[DFT-r2SCAN] CdCs2O6Se2 (R-3m), at 300 K: lattice thermal conductivity along the a axis = 1.5 W m-1 K-1, κL,b = 1.5 W m-1 K-1, c-axis lattice thermal conductivity = 0.79 W m-1 K-1
[DFT-r2SCAN] cristobalite-like BO4P, at 600 K: lattice thermal conductivity along the a axis = 23 W m-1 K-1, κL,b = 23 W m-1 K-1, c-axis lattice thermal conductivity = 20 W m-1 K-1
[r²SCAN+U] Ba4CeMn3O12 (R-3m), at 300 K: lattice thermal conductivity = 2.9 W m-1 K-1, lattice thermal conductivity without isotope scattering = 2.9 W m-1 K-1, lattice thermal conductivity at a grain size of 100 nm = 2.4 W m-1 K-1, phonon thermal diffusivity Dph = 1.2 mm²/s, isochoric heat capacity Cv = 2.38 MJ/(m³ K), anharmonic phonon line width in % of frequency (heat-capacity-weighted average) = 1.9
[r²SCAN+rVV10] Br2Cu (C2/m), at 300 K: lattice thermal conductivity = 2.9 W m-1 K-1, lattice thermal conductivity without isotope scattering = 2.9 W m-1 K-1, lattice thermal conductivity at a grain size of 100 nm = 2.2 W m-1 K-1, phonon thermal diffusivity Dph = 1.8 mm²/s, isochoric heat capacity Cv = 1.59 MJ/(m³ K), anharmonic phonon line width in % of frequency (heat-capacity-weighted average) = 7.4
[r²SCAN+rVV10] Al2Ca2Se5 (P-3m1), at 300 K: lattice thermal conductivity = 7.9 W m-1 K-1, lattice thermal conductivity without isotope scattering = 8.3 W m-1 K-1, lattice thermal conductivity at a grain size of 100 nm = 5.0 W m-1 K-1, phonon thermal diffusivity Dph = 5.3 mm²/s, isochoric heat capacity Cv = 1.49 MJ/(m³ K), anharmonic phonon line width in % of frequency (heat-capacity-weighted average) = 1.0
[DFT-r2SCAN] Au4Ti (I4/m), at 600 K (remark: metallic, and in good metals electrons carry most of the heat; the lattice part leaves out scattering by electrons, so may be too high): lattice thermal conductivity = 1.2 W m-1 K-1, lattice thermal conductivity without isotope scattering = 1.2 W m-1 K-1, lattice thermal conductivity at a grain size of 100 nm = 1.1 W m-1 K-1, phonon thermal diffusivity Dph = 0.50 mm²/s, isochoric heat capacity Cv = 2.42 MJ/(m³ K), anharmonic phonon line width in % of frequency (heat-capacity-weighted average) = 5.1
[r²SCAN+rVV10] KS2Tb (R-3m), at 600 K: lattice thermal conductivity = 2.4 W m-1 K-1, lattice thermal conductivity without isotope scattering = 2.4 W m-1 K-1, lattice thermal conductivity at a grain size of 100 nm = 1.9 W m-1 K-1, phonon thermal diffusivity Dph = 1.5 mm²/s, isochoric heat capacity Cv = 1.59 MJ/(m³ K), anharmonic phonon line width in % of frequency (heat-capacity-weighted average) = 3.4
[r²SCAN+rVV10] Br6InY (C2), at 300 K: lattice thermal conductivity along the a axis = 0.99 W m-1 K-1, κL,b = 0.95 W m-1 K-1, c-axis lattice thermal conductivity = 0.49 W m-1 K-1
[DFT-r2SCAN] IrNa3O4 (Cmmm), at 300 K: lattice thermal conductivity along the a axis = 5.0 W m-1 K-1, κL,b = 5.2 W m-1 K-1, c-axis lattice thermal conductivity = 17 W m-1 K-1
[DFT-r2SCAN] Pt2RbS3 (R-3m), at 600 K: lattice thermal conductivity = 1.3 W m-1 K-1, lattice thermal conductivity without isotope scattering = 1.3 W m-1 K-1, lattice thermal conductivity at a grain size of 100 nm = 1.1 W m-1 K-1, phonon thermal diffusivity Dph = 0.76 mm²/s, isochoric heat capacity Cv = 1.65 MJ/(m³ K), anharmonic phonon line width in % of frequency (heat-capacity-weighted average) = 3.0
[r²SCAN+rVV10] K3SbSe4 (R3c), at 300 K: lattice thermal conductivity = 0.34 W m-1 K-1, lattice thermal conductivity without isotope scattering = 0.34 W m-1 K-1, lattice thermal conductivity at a grain size of 100 nm = 0.33 W m-1 K-1, phonon thermal diffusivity Dph = 0.27 mm²/s, isochoric heat capacity Cv = 1.27 MJ/(m³ K), anharmonic phonon line width in % of frequency (heat-capacity-weighted average) = 6.6
[DFT-r2SCAN] ZnGaON (Pmc21), at 300 K: lattice thermal conductivity along the a axis = 40 W m-1 K-1, κL,b = 34 W m-1 K-1, c-axis lattice thermal conductivity = 39 W m-1 K-1
[DFT-r2SCAN] ilmenite NaO3Sb, at 300 K: lattice thermal conductivity = 9.0 W m-1 K-1, lattice thermal conductivity without isotope scattering = 9.1 W m-1 K-1, lattice thermal conductivity at a grain size of 100 nm = 5.8 W m-1 K-1, phonon thermal diffusivity Dph = 3.7 mm²/s, isochoric heat capacity Cv = 2.42 MJ/(m³ K), anharmonic phonon line width in % of frequency (heat-capacity-weighted average) = 1.3
[DFT-r2SCAN] As2MgO8Sn (C2/m), at 300 K: lattice thermal conductivity = 8.9 W m-1 K-1, lattice thermal conductivity without isotope scattering = 8.9 W m-1 K-1, lattice thermal conductivity at a grain size of 100 nm = 5.8 W m-1 K-1, phonon thermal diffusivity Dph = 3.7 mm²/s, isochoric heat capacity Cv = 2.41 MJ/(m³ K), anharmonic phonon line width in % of frequency (heat-capacity-weighted average) = 1.6
[DFT-r2SCAN] BaAu2GeS4 (C2221), at 600 K: lattice thermal conductivity = 0.54 W m-1 K-1, lattice thermal conductivity without isotope scattering = 0.54 W m-1 K-1, lattice thermal conductivity at a grain size of 100 nm = 0.47 W m-1 K-1, phonon thermal diffusivity Dph = 0.33 mm²/s, isochoric heat capacity Cv = 1.62 MJ/(m³ K), anharmonic phonon line width in % of frequency (heat-capacity-weighted average) = 7.0
[DFT-r2SCAN] MgO5Zr2 (Cmcm), at 300 K: lattice thermal conductivity along the a axis = 10 W m-1 K-1, κL,b = 8.1 W m-1 K-1, c-axis lattice thermal conductivity = 10 W m-1 K-1
[r²SCAN+U] F6FeSr2 (P2_1/c), at 300 K: lattice thermal conductivity along the a axis = 1.3 W m-1 K-1, κL,b = 1.9 W m-1 K-1, c-axis lattice thermal conductivity = 1.6 W m-1 K-1
[DFT-r2SCAN] BBe2CsF2O3 (R32), at 300 K: lattice thermal conductivity along the a axis = 4.3 W m-1 K-1, κL,b = 4.3 W m-1 K-1, c-axis lattice thermal conductivity = 1.4 W m-1 K-1
[DFT-r2SCAN] itsiite (B2Ba2CaO14Si4), at 300 K: lattice thermal conductivity = 2.0 W m-1 K-1, lattice thermal conductivity without isotope scattering = 2.0 W m-1 K-1, lattice thermal conductivity at a grain size of 100 nm = 1.7 W m-1 K-1, phonon thermal diffusivity Dph = 1.0 mm²/s, isochoric heat capacity Cv = 1.94 MJ/(m³ K)
[r²SCAN+rVV10] Ba3GeS5 (I4/mcm), at 300 K: lattice thermal conductivity = 0.78 W m-1 K-1, lattice thermal conductivity without isotope scattering = 0.79 W m-1 K-1, lattice thermal conductivity at a grain size of 100 nm = 0.69 W m-1 K-1, phonon thermal diffusivity Dph = 0.55 mm²/s, isochoric heat capacity Cv = 1.43 MJ/(m³ K), anharmonic phonon line width in % of frequency (heat-capacity-weighted average) = 5.4
[r²SCAN+rVV10] Ag2MnSe4Si (Pmn2_1), at 300 K: lattice thermal conductivity = 0.49 W m-1 K-1, lattice thermal conductivity without isotope scattering = 0.49 W m-1 K-1, lattice thermal conductivity at a grain size of 100 nm = 0.42 W m-1 K-1, phonon thermal diffusivity Dph = 0.31 mm²/s, isochoric heat capacity Cv = 1.59 MJ/(m³ K), anharmonic phonon line width in % of frequency (heat-capacity-weighted average) = 6.7
[r²SCAN+U] BiIrMnO6 (P4_2nm), at 600 K (remark: metallic, and in good metals electrons carry most of the heat; the lattice part leaves out scattering by electrons, so may be too high): lattice thermal conductivity = 2.0 W m-1 K-1, lattice thermal conductivity without isotope scattering = 2.0 W m-1 K-1, lattice thermal conductivity at a grain size of 100 nm = 1.8 W m-1 K-1, phonon thermal diffusivity Dph = 0.60 mm²/s, isochoric heat capacity Cv = 3.28 MJ/(m³ K), anharmonic phonon line width in % of frequency (heat-capacity-weighted average) = 5.3
[DFT-r2SCAN] SrLu2O4 (Fd-3m), at 600 K: lattice thermal conductivity = 5.8 W m-1 K-1, lattice thermal conductivity without isotope scattering = 5.8 W m-1 K-1, lattice thermal conductivity at a grain size of 100 nm = 3.6 W m-1 K-1, phonon thermal diffusivity Dph = 2.3 mm²/s, isochoric heat capacity Cv = 2.49 MJ/(m³ K), anharmonic phonon line width in % of frequency (heat-capacity-weighted average) = 4.1
[DFT-r2SCAN] Na2PtO2 (Immm), at 300 K: lattice thermal conductivity along the a axis = 48 W m-1 K-1, κL,b = 9.7 W m-1 K-1, c-axis lattice thermal conductivity = 6.7 W m-1 K-1